Calculated properties

B2 CuPd by optB86b-vdW (remark: doubtful) => density of electronic states g(E) within roughly 0.2 eV on either side of the Fermi level 0.677 states/eV per atom